Calculated properties

Compound & Space group & Theory & Remark & Result & lab value \\
\hline
HfZrTiPd$_4$As$_4$ & No. 6 & r2SCAN with spin–orbit coupling & The undoped crystal's own electrons and holes change the coefficient by 10 μV/K or more up to 10²⁰ per cm³ at 300 K, up to 10²¹ at 600 K and up to 10²¹ at 900 K, and the second set's often at heavier doping and lower temperature too. Those values hang on the overlap, and on giving electrons and holes the same relaxation time. r2SCAN can close a real gap. HSE06 gives these bands no gap & thermoelectric power of the undoped crystal at 300 K with density-of-states scattering 14 μV K⁻¹; thermoelectric power of the undoped crystal at 600 K with density-of-states scattering 25 μV K⁻¹; thermoelectric power of the undoped crystal at 900 K with density-of-states scattering 33 μV K⁻¹ & - \\
akimotoite (MgSiO$_3$) & - & DFT (r2SCAN) & doubtful: two programs disagree under PBEsol & linear birefringence (e-ray index minus o-ray index) -0.029 & MgSiO3 (enstatite (orthorhombic), Pbca): size of the birefringence 0.009 \\